DFT results

Formula & Symmetry & Theory & Result \\
\hline
tetragonal Cu$_{5}$ZnO$_{8}$ & No. 119 & r2SCAN & cell volume 280.0 Å³; number of atoms in the cell 28 \\
monoclinic Ni$_{6}$AuZn$_{5}$ & No. 10 & MACE-MPA-0 (machine-learned potential) & cell volume 150.3 Å³; number of formula units Z 1 \\